First-principles data

## BiAlV₂O₈ (P3̄m1, #164)
r2SCAN results
r²SCAN bandgap excluding SOC: 2.97 eV

## Ag₂CdSnTe₄ (I4̄2m, #121)
r2SCAN results
r²SCAN bandgap excluding SOC: 0.18 eV

## NaBr₇ (P1̄, #2)
r2SCAN results
r²SCAN bandgap excluding SOC: 1.62 eV

## BaCaAg₂As₂ (P3̄m1, #164)
r2SCAN results
r²SCAN bandgap excluding SOC: 0.33 eV